Computed values

TiCu2Al (space group P4mm)
functional: r2SCAN
unit cell volume (4 atoms): 54.30 Å³

Au1 Ni2 Pt3 (space group P4/mmm)
functional: AM05
unit cell volume: 82.73 Å³
number of formula units Z: 1
volume per atom: 13.79 Å³

In1 Ni9 Sb2 (space group P-3m1)
functional: PBEsol
unit cell volume (12 atoms): 148.9 Å³

Ag1 I3 (space group R-3m)
functional: PBE
unit cell volume (hexagonal axes): 494.4 Å³
number of formula units Z: 3

B4 N5 Sc1 (space group R3m)
functional: GFN1-xTB (tight binding)
unit cell volume (hexagonal axes, 30 atoms): 203.1 Å³

Co3 Ni4 Pd8 Pt1 (space group R3m)
functional: PBEsol
unit cell volume (hexagonal axes): 624.1 Å³
number of atoms in the cell: 48

P3 S1 Sc4 (space group Cmmm)
functional: SevenNet-0 (machine-learned potential)
unit cell volume (16 atoms): 297.9 Å³

In4 O8 Sn1 (space group C2/m)
functional: PBEsol
unit cell volume: 372.2 Å³
number of atoms in the cell: 26
volume per atom: 14.32 Å³

LaPdBi (space group F-43m)
functional: BLYP
unit cell volume (12 atoms): 358.3 Å³

As1 La2 Ni1 (space group Pnma)
functional: HSE12
unit cell volume: 396.3 Å³
number of atoms in the cell: 16

Al2 O12 Sr3 W2 (space group P-4m2)
functional: r2SCAN
unit cell volume (19 atoms): 224.4 Å³

Au6InSn (space group Cmmm)
functional: r2SCAN
unit cell volume: 307.9 Å³
number of formula units Z: 2